First-principles data

With r2SCAN+rVV10, we obtain for cubic antiperovskite copper palladium nitride a cell volume (Z = 1) of 56.12 Å³.

With PET-OMat-S (machine-learned potential), we obtain for MoW2 (Cmme) a unit cell volume (12 atoms) of 192.6 Å³.

Calculations on Ti2MoAl (Fm-3m) with r2SCAN yield a cell volume V of 254.2 Å³ and a number of atoms in the cell of 16.

With PBEsol, we obtain for YLuO3 (Pnma) a cell volume V (Z = 4) of 265.5 Å³.

With PET-MAD-S 1.6+D3(BJ) (machine-learned potential), we obtain for PtS2 (P-3m1) (remark: doubtful: it relaxed to a cell whose proportions differ from the given one's by over 8%) a unit cell volume (3 atoms) of 55.56 Å³.

With PBE, we obtain for Ni7Si4 (P-6m2) a cell volume of 127.3 Å³, a number of atoms in the cell of 11 and a volume per atom of 11.57 Å³.

Calculations on lanthanum oxysulphate (C2/c) with vdW-DF-cx yield a cell volume of 487.1 Å³, a number of atoms in the cell of 36 and a volume per atom of 13.53 Å³.

With r2SCAN, we obtain for CsBi2F7 (Cmmm) a unit-cell volume (Z = 2) of 393.0 Å³.

Calculations on Ba2LaBiO6 (Fm-3m) with rMS-RPBEl yield a cell volume (Z = 4) of 709.9 Å³.

With r2SCAN, we obtain for K2Sb4O7 (C2/c) a unit cell volume of 1063 Å³, a number of formula units Z of 4 and a volume per atom of 20.44 Å³.

Calculations on Zr3Ni4Al2 (C2/m) with r2SCAN yield a volume of the conventional unit cell of 280.8 Å³, a number of atoms in the cell of 18 and a volume per atom of 15.60 Å³.

With r2SCANh, we obtain for demicheleite-(Cl) (bismuth thiochloride) a unit-cell volume of 325.9 Å³ and a number of atoms in the cell of 12.

With r2SCAN+rVV10, we obtain for Ni25Bi15S16 (Pm) a unit cell volume of 1006 Å³ and a number of atoms in the cell of 56.

With r2SCAN, we obtain for Ag4TiSnS6 (P3) a volume of the unit cell of 248.9 Å³ and a number of atoms in the cell of 12.

With r2SCAN, we obtain for MgHfCo2 (Fm-3m) a volume of the conventional unit cell (16 atoms) of 223.8 Å³.

Calculations on Y2Mg3ZrSi4 (Amm2) with r2SCAN yield a unit cell volume (Z = 2) of 401.6 Å³ and a volume per atom of 20.08 Å³.

Calculations on SrHOI (P6_3mc) with SevenNet-0 (machine-learned potential) yield a cell volume V (Z = 2) of 187.7 Å³.

Calculations on Mg2AsPS6 (R3) with r2SCAN+D3(BJ) yield a unit-cell volume (hexagonal axes, 30 atoms) of 627.1 Å³.

Calculations on paraelectric antimony sulphoiodide with r2SCAN+D3(BJ) yield a unit cell volume of 361.4 Å³, a number of formula units Z of 4 and a volume per atom of 30.12 Å³.

With PBEsol, we obtain for NbNi (Pmma) a unit cell volume (4 atoms) of 55.08 Å³.

With r2SCAN, we obtain for Y2Pd5Sn2 (P4/mmm) a volume of the unit cell (Z = 1) of 177.4 Å³.

Calculations on L12 MgAg3 with PBE yield a volume of the conventional unit cell (4 atoms) of 72.05 Å³.

With HSE06, we obtain for BaCuSbSe3 (Cmcm) a conventional cell volume of 624.2 Å³, a number of formula units Z of 4 and a volume per atom of 26.01 Å³.

Calculations on W3Co2Al3 (P-62m) with EAM (force field) yield a unit cell volume (8 atoms) of 128.2 Å³.